ZrZnAg2 (space group I-4m2)
functional: PET-OMAD-S (machine-learned potential)
lowest q = 0 optical phonon frequency ν_opt (minus sign if imaginary): 124.6 cm^-1